DFT results

C18H10N4O4Zn (P-1, triclinic) by HSE06 -> computed 1L band gap 3.19 eV
HfSnSe4 (C2/m) by r2SCAN+rVV10 -> computed 1L band gap 0.00 eV
SnF4 (I4/mmm) by r2SCAN+rVV10 -> computed 1L band gap 5.12 eV, computed E_g,dir (monolayer) 5.29 eV, computed E_g (monolayer, with SOC) 5.11 eV
In(TeO3)Cl (P2_1/c, monoclinic) by HSE06 -> computed 1L band gap 4.75 eV
hafnium trisulfide (HfS3) (P2_1/m, monoclinic) by HSE06 -> computed 1L band gap 2.00 eV
TlHgBr3 (P21/m) by HSE06 -> computed 1L band gap 3.03 eV
Mg(ClO3)2·2H2O (P2_1/c, monoclinic) by HSE06 -> computed 1L band gap 7.25 eV